Simulation summary

Crystal, Space group, Theory, Remark, Bulk modulus B0 [GPa]
SrAgAl6, P4/mmm, PET-OMat-S (machine-learned potential), -, 58
Ti2Mo2Ru, I4/mmm, r²SCAN, -, 216
ordered WGe0.5Si1.5, P4/nmm, r²SCAN, -, 221
Au2Ag3, R-3m, PBEsol, -, 141
TiTaAu, P4/nmm, SevenNet-0 (machine-learned potential), -, 155
MgAg3Sn, Cmcm, r²SCAN, -, 78
Zr2Fe3Ga, P63/mmc, r²SCAN, -, 134
Rh6NiPt, Cmmm, PET-OMat-S (machine-learned potential), -, 239
Ca2CoMoO6, P21/c, r2SCAN+U, -, 154
ordered LaBr2I0.5Cl0.5, Amm2, PBEsol, -, 14
Y4CuIn3, P4/mmm, r²SCAN, -, 65
Y4RuAg, F-43m, r²SCAN, -, 60
AlGa2PBi2, I-4m2, PBEsol, -, 51
La2PTe, R-3m, SevenNet-l3i5 (machine-learned potential), -, 60
ordered WMn2Ge0.5Si0.5, P4/mmm, HSE06, -, 284
Nb4SiC3 MAX phase, -, r²SCAN, -, 253
ZrTaPt2Zn2, Pmmn, r²SCAN, -, 181
Ni2Be, Pnma, r²SCAN, -, 204
Ni2Sn3, P-3m1, PET-OMat-S (machine-learned potential), -, 79
BaY2S4, Pnma, r²SCAN, -, 64
Li2AlCoO4, P2/m, PBEsol, -, 152
NiPt2Cu, P4/mmm, r²SCAN, -, 223
Ni8Ga7Ge, R3, r²SCAN, -, 165
Rh2AgGa3, P4/mmm, HSE06, doubtful: it relaxed to a cell whose proportions differ from the given one's by over 8%, 126